Computed values

1. NiCo3 (space group P4/nmm): PBEsol+DMFT maximum long-time d-shell magnetic moment in the paramagnetic phase 0.821 Bohr magnetons, max. d-shell μ_inst 1.623 Bohr magnetons, quasiparticle mass enhancement 1/Z 2.152
2. tetragonal BaMn2Sn2 (space group I4/mmm), neutral tin antisite on the manganese site (Sn_Mn), 25-atom host supercell: PBEsol+DMFT maximum long-time d-shell magnetic moment in the paramagnetic phase 3.576 Bohr magnetons, max. d-shell μ_inst 3.694 Bohr magnetons
3. tetragonal Nb2Si (space group I4/mcm): PBEsol+DMFT maximum long-time d-shell magnetic moment in the paramagnetic phase 0.074 Bohr magnetons, max. d-shell μ_inst 1.734 Bohr magnetons, quasiparticle mass enhancement 1/Z 1.104
4. orthorhombic Co4Pd3Ni (space group Immm): PBEsol+DMFT maximum long-time d-shell magnetic moment in the paramagnetic phase 1.646 Bohr magnetons, max. d-shell μ_inst 1.896 Bohr magnetons
5. CoPd2InSb (space group P-6m2): PBEsol+DMFT maximum long-time d-shell magnetic moment in the paramagnetic phase 0.318 Bohr magnetons, max. d-shell μ_inst 1.392 Bohr magnetons, quasiparticle mass enhancement 1/Z 1.365
6. rhombohedral La2Co2Ga (space group R-3m): PBEsol+DMFT maximum long-time d-shell magnetic moment in the paramagnetic phase 0.200 Bohr magnetons, max. d-shell μ_inst 1.423 Bohr magnetons, quasiparticle mass enhancement 1/Z 1.214
7. tetragonal HfTiFe8Zn2 (space group P-4m2), SL with (m, n) = (1, 1): PBEsol+DMFT maximum long-time d-shell magnetic moment in the paramagnetic phase 0.976 Bohr magnetons, max. d-shell μ_inst 1.979 Bohr magnetons, quasiparticle mass enhancement 1/Z 2.368
8. cubic WIrCoCu (space group F-43m), at a pressure of 2 GPa: PBEsol+DMFT maximum long-time d-shell magnetic moment in the paramagnetic phase 0.652 Bohr magnetons, max. d-shell μ_inst 1.537 Bohr magnetons, quasiparticle mass enhancement 1/Z 1.756
9. LaNi2Mg (space group R-3m): PBEsol+DMFT maximum long-time d-shell magnetic moment in the paramagnetic phase 0.063 Bohr magnetons, max. d-shell μ_inst 0.955 Bohr magnetons, quasiparticle mass enhancement 1/Z 1.262
10. orthorhombic Pd2NiTe2 (space group Ibam): PBEsol+DMFT maximum long-time d-shell magnetic moment in the paramagnetic phase 0.071 Bohr magnetons, max. d-shell μ_inst 0.981 Bohr magnetons, quasiparticle mass enhancement 1/Z 1.161
11. orthorhombic IrCo5Ag2 (space group Amm2), uniaxially strained by +1% along [001]: PBEsol+DMFT maximum long-time d-shell magnetic moment in the paramagnetic phase 1.582 Bohr magnetons, max. d-shell μ_inst 1.850 Bohr magnetons
12. tetragonal RhPd3 (space group I4/mmm): PBEsol+DMFT maximum long-time d-shell magnetic moment in the paramagnetic phase 0.480 Bohr magnetons, max. d-shell μ_inst 1.333 Bohr magnetons
13. hexagonal Sc2TiO (space group P6_3/mmc), -1% (0001) biaxial strain: PBEsol+DMFT maximum long-time d-shell magnetic moment in the paramagnetic phase 0.203 Bohr magnetons, max. d-shell μ_inst 1.679 Bohr magnetons, quasiparticle mass enhancement 1/Z 1.105
14. tetragonal W3MoCu2Co10 (space group P4/mmm): PBEsol+DMFT maximum long-time d-shell magnetic moment in the paramagnetic phase 0.526 Bohr magnetons, max. d-shell μ_inst 1.768 Bohr magnetons, quasiparticle mass enhancement 1/Z 1.572
15. Ba2NiLi (space group R3m): PBEsol+DMFT maximum long-time d-shell magnetic moment in the paramagnetic phase 0.049 Bohr magnetons, max. d-shell μ_inst 0.844 Bohr magnetons, quasiparticle mass enhancement 1/Z 1.065
16. orthorhombic CoPt6Fe5 (space group Cmmm), at a pressure of 5 GPa: PBEsol+DMFT maximum long-time d-shell magnetic moment in the paramagnetic phase 2.553 Bohr magnetons, max. d-shell μ_inst 2.797 Bohr magnetons
17. orthorhombic Zr2Mo2CN3 (space group Imm2), uniaxially strained by +1% along [010]: PBEsol+DMFT maximum long-time d-shell magnetic moment in the paramagnetic phase 0.199 Bohr magnetons, max. d-shell μ_inst 1.718 Bohr magnetons, quasiparticle mass enhancement 1/Z 1.173
18. rhombohedral Zr3VC3N (space group R3m): PBEsol+DMFT maximum long-time d-shell magnetic moment in the paramagnetic phase 0.161 Bohr magnetons, max. d-shell μ_inst 1.762 Bohr magnetons, quasiparticle mass enhancement 1/Z 1.166
19. cubic double perovskite Ba2FeMoO6: PBEsol+DMFT maximum long-time d-shell magnetic moment in the paramagnetic phase 4.745 Bohr magnetons, max. d-shell μ_inst 4.770 Bohr magnetons
20. tetragonal MgMnSe2 (space group P-4m2), at a pressure of 6 GPa: PBEsol+DMFT maximum long-time d-shell magnetic moment in the paramagnetic phase 4.758 Bohr magnetons, max. d-shell μ_inst 4.783 Bohr magnetons
21. Ru5Ga (space group Cmmm), on the lattice of Fe5Ga: PBEsol+DMFT maximum long-time d-shell magnetic moment in the paramagnetic phase 0.121 Bohr magnetons, max. d-shell μ_inst 1.557 Bohr magnetons, quasiparticle mass enhancement 1/Z 1.189
22. trigonal CoPdAg2In (space group P3m1), +1.6% (0001) biaxial strain: PBEsol+DMFT maximum long-time d-shell magnetic moment in the paramagnetic phase 1.899 Bohr magnetons, max. d-shell μ_inst 1.973 Bohr magnetons